Calculated properties

r2SCAN gives TiTaSi (space group Fddd) a unit cell volume of 757.0 Å³ and a number of atoms in the cell of 48. r2SCAN predicts that monoclinic NiCo₂Fe₃ (space group P2/m, #10) (remark: doubtful: it relaxed to a cell whose proportions differ from the given one's by over 8%) has a cell volume V of 68.56 Å³ and a number of formula units Z of 1. r2SCAN+rVV10 gives RbCeMnTe3 (space group Cmcm) a unit cell volume of 871.4 Å³ and a number of atoms in the cell of 24. PET-MAD-S 1.6 (machine-learned potential) predicts that α-cristobalite germania (space group P4₁2₁2, #92) has a conventional cell volume (Z = 4) of 176.4 Å³ and a volume per atom of 14.70 Å³. r2SCAN+rVV10 gives monoclinic SnNdCsS₄ (space group P2₁/m, #11) a conventional cell volume (14 atoms) of 418.9 Å³. r2SCAN gives B20 NiSi (space group P213) a cell volume V (Z = 4) of 89.00 Å³ and a volume per atom of 11.12 Å³. r2SCAN predicts that trigonal GaSr₂Si₃ (space group P3m1, #156) has a cell volume V (6 atoms) of 140.6 Å³ and a volume per atom of 23.44 Å³. LDA predicts that triclinic C₉H₁₁NO₃ (space group P1, #1) has a volume of the unit cell of 197.3 Å³ and a number of formula units Z of 1. SevenNet-0 (machine-learned potential) gives Cd10Hg2SeSTe10 (space group P1) a unit-cell volume (24 atoms) of 840.7 Å³ and a volume per atom of 35.03 Å³. PBE+D3(BJ) predicts that rhombohedral ScSbSe₂Te (space group R3m, #160) has a unit-cell volume (hexagonal axes) of 392.2 Å³ and a number of atoms in the cell of 15. r2SCAN+rVV10 predicts that GeBi4Te7 (space group P-3m1) has a unit cell volume of 401.7 Å³ and a number of formula units Z of 1. PBE predicts that monoclinic Tl₅Mn₄Ho₂ (space group P2₁/m, #11) has a cell volume of 494.3 Å³, a number of atoms in the cell of 22 and a volume per atom of 22.47 Å³.